Calculated properties

Within LDA, NbPt3 (space group P21/m) is found to have a formation energy of -0.70 eV/atom. PuMg2H7 (space group P41212) was studied in r2SCAN, where its mean Bader basin volume (Pu) equals 18.8 Å³, its mean Bader basin volume (Mg) equals 5.4 Å³ and its mean Bader basin volume (H) equals 8.3 Å³. monoclinic YBiO3 (space group #12) was studied in r2SCAN, where its density equals 7.09 g/cm³. Within r2SCAN, the Ca_{Ga}-F_{i} associate in GaN (remark: Ca_Ga–F_i(0) can rearrange into a lower defect; Ca_Ga–F_i can rearrange into a lower defect) is found to have a transition level above valence band (0/-1) of 0.38 eV. Within HSE06, monoclinic C11H14Cl3NO6 (space group #4) is found to have a calculated band gap of 5.49 eV. a GaN/AlxGa1−xN (x = 0.75) heterostructure, (0001) orientation, at the in-plane lattice constant of Al0.3125Ga0.6875N was studied in HSE06+SOC, where its electron barrier from the first layer into the second equals 0.902 eV, its calculated first layer's gap equals 3.27 eV and its calculated second layer's gap equals 4.70 eV. rhombohedral Ag2GeTeO6 (space group #146) was studied in r2SCAN+SOC (remark: The undoped crystal's own electrons and holes change the coefficient by 10 μV/K or more up to 10¹⁸ per cm³ at 600 K and up to 10¹⁹ at 900 K, and the second set's often at heavier doping and lower temperature too. Those values, of which some even have their sign reversed, hang on the gap, and on giving electrons and holes the same relaxation time. r2SCAN usually makes a gap too narrow. HSE06 gives these bands a gap of 1.97 eV), where its undoped Seebeck coefficient (a, 600 K) equals -544 μV/K, its undoped Seebeck coefficient (a, 900 K) equals -372 μV/K, its undoped Seebeck coefficient (c, 600 K) equals -383 μV/K and its undoped Seebeck coefficient (c, 900 K) equals -269 μV/K. jervisite (NaScSi2O6) was studied in HSE06, where its lattice thermal conductivity in its best direction at 300 K by the Boltzmann equation in HSE06 equals 6.45 W/(m K). Within r2SCAN, monoclinic CaRu2Se5 (space group #7) is found to have a volume of 20.6 Å³/atom. Within LDA, monoclinic C6H2Br4 (space group #14) is found to have an electron effective mass of 1.57 m_e. Within r2SCAN, Y4IrSeS2 (space group P2/m) is found to have a permittivity at 633 nm (ε1) of 5.0 and a permittivity at 633 nm (ε2) of 3.0. Within r2SCAN+rVV10, orthorhombic TlCdBrCl2 (space group #63) is found to have a distance to the next valence band of 0.00 eV.